Calculations on BaBiSe2F [P4/nmm, #129] (+1.5% uniaxial strain along [110], other dimensions held) with SevenNet-0 (machine-learned potential) yield an energy relative to the unstrained cell of 1.491 meV/atom and a uniaxial stress, positive in tension of 1.120 GPa. Calculations on Cu2InGa4 [C2/m, #12] (-3% biaxial strain in the (100) plane) with PBEsol (remark: doubtful) yield an energy relative to the unstrained cell of 10.90 meV/atom. With CHGNet 0.3.0 (machine-learned potential), we obtain for Li2HgGeS2Se2 [Fmm2, #42] (+2% biaxial strain in the (001) plane, other dimensions held) an energy relative to the unstrained cell of 3.357 meV/atom and a mean in-plane stress, positive in tension of 1.008 GPa. With r²SCAN, we obtain for CaGaH5 [P21, #4] (+3% biaxial strain in the (001) plane, other dimensions held) an energy relative to the unstrained cell of 5.222 meV/atom and a mean in-plane stress, positive in tension of 2.464 GPa. With LDA, we obtain for InGa2P3 [P3m1] (-0.8% biaxial strain in the (0001) plane) an energy relative to the unstrained cell of 1.557 meV/atom and a mean in-plane stress, positive in tension of -1.449 GPa. Calculations on NpAlGa [P6/mmm] (+3.6% biaxial strain in the (0001) plane) with PET-OMat-S (machine-learned potential) yield an energy relative to the unstrained cell of 21.79 meV/atom and a mean in-plane stress, positive in tension of 4.800 GPa. With PBEsol, we obtain for Ba2H3Br [P-3m1, #164] (+3% shear strain between [11-20] and [1-100]) an energy relative to the unstrained cell of 1.306 meV/atom and a shear stress of 0.672 GPa. With r²SCAN, we obtain for ordered In0.75Ga0.25P0.75As0.25 [Pm, #6] (-2.25% biaxial strain in the (001) plane, other dimensions held) an energy relative to the unstrained cell of 13.64 meV/atom and a mean in-plane stress, positive in tension of -4.082 GPa. Calculations on cubic TiAl3 (+1.5% shear strain between [110] and [001]) with PET-MAD-S 1.6 (machine-learned potential) yield an energy relative to the unstrained cell of 0.808 meV/atom and a shear stress of 1.156 GPa. With LDA, we obtain for ordered Ga0.5Al1.5NP [Pm, #6] (+3% uniaxial strain along [001]) an energy relative to the unstrained cell of 6.810 meV/atom and a uniaxial stress, positive in tension of 5.119 GPa. Calculations on La2SiO5 [C2/c, #15] (-1.5% biaxial strain in the (001) plane) with PET-OMat-S (machine-learned potential) yield an energy relative to the unstrained cell of 3.320 meV/atom and a mean in-plane stress, positive in tension of -2.136 GPa. With PBEsol, we obtain for Zr4Te5S [C2/m] (-3% biaxial strain in the (010) plane) an energy relative to the unstrained cell of 21.55 meV/atom and a mean in-plane stress, positive in tension of -4.779 GPa. With r²SCAN, we obtain for In2Ga4AlSb7 [R3m, #160] (+4.5% biaxial strain in the (11-20) plane) an energy relative to the unstrained cell of 37.91 meV/atom and a mean in-plane stress, positive in tension of 4.131 GPa. With MEAM (force field), we obtain for L12 TiPd3 [Pm-3m, #221] (+3% uniaxial strain along [111]) an energy relative to the unstrained cell of 7.859 meV/atom and a uniaxial stress, positive in tension of 5.579 GPa. Calculations on ordered Cd0.5Mg0.5S [Pmn21, #31] (+2.4% uniaxial strain along [001]) with r2SCAN-L yield an energy relative to the unstrained cell of 1.488 meV/atom and a uniaxial stress, positive in tension of 0.835 GPa. With CHGNet 0.3.0 (machine-learned potential), we obtain for ordered CdS0.5Se0.5 [I41/amd, #141] (+1.5% biaxial strain in the (001) plane, other dimensions held) an energy relative to the unstrained cell of 3.470 meV/atom and a mean in-plane stress, positive in tension of 1.465 GPa. Calculations on rhombohedral perovskite LaNiO3 (-1.2% uniaxial strain along [1-100]) with PBEsol (remark: doubtful: the cells may differ in a second way, such as a distortion that only some of them made, so their differences needn't come from the stated change) yield an energy relative to the unstrained cell of -0.260 meV/atom and a uniaxial stress, positive in tension of -0.076 GPa. With PET-OMat-S (machine-learned potential), we obtain for In2AlP2As [P3m1, #156] (-0.5% biaxial strain in the (0001) plane) an energy relative to the unstrained cell of 0.522 meV/atom and a mean in-plane stress, positive in tension of -0.675 GPa. Calculations on wurtzite CdSe (-0.5% biaxial strain in the (0001) plane) with Stillinger-Weber (force field) yield an energy relative to the unstrained cell of 0.502 meV/atom and a mean in-plane stress, positive in tension of -0.579 GPa. With PET-OMat-S+D3(BJ) (machine-learned potential), we obtain for HgCoC4N4Se4 [I-4] (-0.8% biaxial strain in the (001) plane) (remark: doubtful: it relaxed to a cell whose proportions differ from the given one's by over 8%) an energy relative to the unstrained cell of 0.142 meV/atom and a mean in-plane stress, positive in tension of -0.142 GPa. With PET-OMat-S (machine-learned potential), we obtain for L12 MnPt3 [Pm-3m] (+0.8% biaxial strain in the (110) plane) an energy relative to the unstrained cell of 1.855 meV/atom and a mean in-plane stress, positive in tension of 2.487 GPa. With r²SCAN, we obtain for CoPtCu5 [R3m, #160] (-2.4% biaxial strain in the (0001) plane) (remark: doubtful) an energy relative to the unstrained cell of 19.27 meV/atom. Calculations on MgAg2SiSe4 [I-42m, #121] (-3% uniaxial strain along [001]) with PET-MAD-S 1.6 (machine-learned potential) yield an energy relative to the unstrained cell of 2.418 meV/atom and a uniaxial stress, positive in tension of -0.963 GPa. With PET-OMat-S (machine-learned potential), we obtain for monoclinic Cu2GeS3 (+1.5% biaxial strain in the (010) plane, other dimensions held) an energy relative to the unstrained cell of 4.312 meV/atom and a mean in-plane stress, positive in tension of 2.371 GPa. With PBEsol, we obtain for Pb4SnS3Se2 [I4/mmm, #139] (+1% uniaxial strain along [110]) an energy relative to the unstrained cell of 1.082 meV/atom and a uniaxial stress, positive in tension of 1.329 GPa. With rigid-ion Morse (force field), we obtain for Sr4SiGeO8 [F222] (+2.25% shear strain between [100] and [001]) an energy relative to the unstrained cell of 0.652 meV/atom and a shear stress of 0.574 GPa. Calculations on tetragonal CaTiO3 [I4/mcm] (+1.5% shear strain between [100] and [001]) with r²SCAN yield an energy relative to the unstrained cell of 0.969 meV/atom and a shear stress of 1.775 GPa. With r2SCAN+D4, we obtain for Be2Zn3Se4Te [R3m, #160] (-2% biaxial strain in the (11-20) plane) an energy relative to the unstrained cell of 7.517 meV/atom and a mean in-plane stress, positive in tension of -2.856 GPa. Calculations on zinc blende Si0.5Ge0.5 (+1.5% uniaxial strain along [110]) with SevenNet-l3i5 (machine-learned potential) yield an energy relative to the unstrained cell of 1.602 meV/atom and a uniaxial stress, positive in tension of 1.560 GPa. Calculations on Ag2O3 [Fdd2, #43] (+2.25% shear strain between [010] and [001]) with r²SCAN yield an energy relative to the unstrained cell of 1.065 meV/atom and a shear stress of 1.213 GPa. With r²SCAN, we obtain for Pb5ZnSe6 [C2/m, #12] (+2% uniaxial strain along [001]) an energy relative to the unstrained cell of 1.646 meV/atom and a uniaxial stress, positive in tension of 0.968 GPa. With PBEsol, we obtain for CrMnPt6 [P4/mmm, #123] (+1% biaxial strain in the (110) plane) (remark: doubtful) an energy relative to the unstrained cell of 3.824 meV/atom.